{"formula": "UCrB₄", "sg": "Pbam", "xc": "r²SCAN", "energy above hull [meV/atom]": 0.0, "cohesive energy [eV/atom]": 6.19, "states at Fermi level [per eV per atom]": 0.42, "unenhanced Sommerfeld coefficient [mJ/(mol K²)]": 6.00, "density [g/cm³]": 9.40, "formation energy with spin-orbit coupling [eV/atom]": -0.594}
{"formula": "Zr₂Ni₂Pd", "sg": "P4/mbm", "xc": "r²SCAN", "energy above hull [meV/atom]": 0.0, "cohesive energy [eV/atom]": 5.52, "states at Fermi level [per eV per atom]": 0.63, "unenhanced Sommerfeld coefficient [mJ/(mol K²)]": 7.45, "density [g/cm³]": 8.49}
{"formula": "Nb₂PdPt₉", "sg": "P4/mmm", "xc": "r²SCAN", "energy above hull [meV/atom]": 6, "cohesive energy [eV/atom]": 6.20, "states at Fermi level [per eV per atom]": 0.57, "unenhanced Sommerfeld coefficient [mJ/(mol K²)]": 16.3, "density [g/cm³]": 18.27, "formation energy with spin-orbit coupling [eV/atom]": -0.507}
{"formula": "TiFeCoSi", "sg": "F4̄3m", "xc": "r²SCAN", "energy above hull [meV/atom]": 37, "cohesive energy [eV/atom]": 5.25, "states at Fermi level [per eV per atom]": 0.26, "unenhanced Sommerfeld coefficient [mJ/(mol K²)]": 2.48, "density [g/cm³]": 6.83}
{"formula": "WCr₄Ir", "sg": "F4̄3m", "xc": "r²SCAN", "energy above hull [meV/atom]": 259, "cohesive energy [eV/atom]": 4.68, "states at Fermi level [per eV per atom]": 0.95, "unenhanced Sommerfeld coefficient [mJ/(mol K²)]": 13.44, "density [g/cm³]": 12.93, "formation energy with spin-orbit coupling [eV/atom]": 0.157}
{"formula": "SrMnAl9", "sg": "P63/mmc", "xc": "r²SCAN", "energy above hull [meV/atom]": 52, "cohesive energy [eV/atom]": 3.55, "states at Fermi level [per eV per atom]": 0.38, "unenhanced Sommerfeld coefficient [mJ/(mol K²)]": 9.8, "density [g/cm³]": 3.19}
{"formula": "Y3CuGa3Si2", "sg": "P-62m", "xc": "r²SCAN", "energy above hull [meV/atom]": 120, "cohesive energy [eV/atom]": 4.45, "states at Fermi level [per eV per atom]": 0.35, "unenhanced Sommerfeld coefficient [mJ/(mol K²)]": 7.47, "density [g/cm³]": 5.76}
{"formula": "CaAu₆Sn", "sg": "P1̄", "xc": "r²SCAN", "energy above hull [meV/atom]": 59, "cohesive energy [eV/atom]": 3.54, "states at Fermi level [per eV per atom]": 0.33, "unenhanced Sommerfeld coefficient [mJ/(mol K²)]": 6.16, "density [g/cm³]": 13.63, "formation energy with spin-orbit coupling [eV/atom]": -0.299}
{"formula": "Rh₂AuSn₄", "sg": "R3̄m", "xc": "r²SCAN", "energy above hull [meV/atom]": 8, "cohesive energy [eV/atom]": 4.27, "states at Fermi level [per eV per atom]": 0.38, "unenhanced Sommerfeld coefficient [mJ/(mol K²)]": 6.23, "density [g/cm³]": 9.93, "formation energy with spin-orbit coupling [eV/atom]": -0.357}
{"formula": "AgGa₅Al₂", "sg": "P1", "xc": "r²SCAN", "energy above hull [meV/atom]": 98, "cohesive energy [eV/atom]": 2.94, "states at Fermi level [per eV per atom]": 0.33, "unenhanced Sommerfeld coefficient [mJ/(mol K²)]": 6.16, "density [g/cm³]": 5.99}
{"formula": "Ac₂Fe₂Ge₂N", "sg": "C2/m", "xc": "r²SCAN", "energy above hull [meV/atom]": 0.0, "cohesive energy [eV/atom]": 4.83, "states at Fermi level [per eV per atom]": 0.24, "unenhanced Sommerfeld coefficient [mJ/(mol K²)]": 3.92, "density [g/cm³]": 8.31, "formation energy with spin-orbit coupling [eV/atom]": -0.694}
{"formula": "DyAgSb₂", "sg": "P4/nmm", "xc": "r²SCAN", "remark": "4f levels left out", "energy above hull [meV/atom]": 0.0, "states at Fermi level [per eV per atom]": 0.28, "unenhanced Sommerfeld coefficient [mJ/(mol K²)]": 2.68, "density [g/cm³]": 8.74, "formation energy with spin-orbit coupling [eV/atom]": -0.704}